DFT results

RPBE predicts that the (001) surface of Mo2FeB2 in P4/mbm (slab: large) has an E_ads of OH (RPBE) of -1.239 eV. RPBE gives the (010) surface of Mn5RuN2 in Cmmm (slab: large) an E_ads of OH (RPBE) of -0.34 eV. RPBE gives the (11-3) surface of ScNi3Ge2 in C2/m an E_ads of OH (RPBE) of -0.77 eV, a DFT-RPBE adsorption energy E_ads of Cl of -1.53 eV and a RPBE adsorption energy of Cl relative to that of OH of -0.765 eV.